Computed values

F$_5$LiRe (P$\bar{1}$, triclinic); DFT (r2SCAN); unit cell volume (14 atoms) 164.6 Å³; volume per atom 11.76 Å³
CdAg (Pm-3m); SCAN; unit cell volume (2 atoms) 36.88 Å³; volume per atom 18.44 Å³